## Cd<sub>2</sub>SeS [Pmc2<sub>1</sub>]
SevenNet-l3i5 (machine-learned potential) results
volume of the conventional unit cell: 224.6 Å³
number of formula units Z: 2

## HfWSe5 [I4mm]
GGA-PBE results
conventional cell volume (Z = 2): 569.5 Å³

## Te2As2S [P-1]
rVV10 results
unit cell volume: 293.8 Å³
number of formula units Z: 2

## Al<sub>6</sub>NbTa [C2/m]
PET-MAD-S 1.6 (machine-learned potential) results
cell volume: 752.8 Å³
number of formula units Z: 6

## TlYSTe [R3m]
GGA-PBEsol results
cell volume V (hexagonal axes): 350.2 Å³
number of atoms in the cell: 12

## Zn<sub>3</sub>HgSe<sub>4</sub> [I-42m]
LDA results
unit cell volume: 367.3 Å³
number of formula units Z: 2

## GaAl3Sb4 [Cm]
GGA-PBEsol results
volume of the unit cell: 466.5 Å³
number of atoms in the cell: 16

## Rh<sub>4</sub>PtV<sub>3</sub> [Amm2]
r²SCAN results
cell volume (Z = 2): 218.2 Å³
volume per atom: 13.64 Å³

## LiH2PO4 [Pna21]
r²SCAN results
unit cell volume (Z = 4): 326.1 Å³

## HfSnC2 [P-4m2]
PET-MAD-S 1.6 (machine-learned potential) results
unit cell volume: 64.06 Å³
number of formula units Z: 1

## In<sub>3</sub>Au<sub>8</sub>Sr<sub>3</sub> [C2/m]
r²SCAN results
unit cell volume: 663.3 Å³
number of formula units Z: 2

## B2 CoAl [Pm-3m]
r²SCAN results
unit cell volume (Z = 1): 22.50 Å³